Computed values

NiAlCu2 in I-4m2 by WC → cell volume 93.53 Å³, number of formula units Z 2